DFT results

According to LDA, cubic antiperovskite Ca3GeO (Pm-3m) has a cell volume (Z = 1) of 98.29 Å³. According to r2SCAN+rVV10, SeAtI (Cm) has a cell volume (Z = 2) of 222.4 Å³. According to r2SCAN+D3(BJ)-ATM, SrSb4O6Br2 (I4/mmm) has a cell volume of 465.6 Å³ and a number of atoms in the cell of 26. According to r2SCANh, Li2CuVO4 (Pna21) has a cell volume (Z = 4) of 345.0 Å³.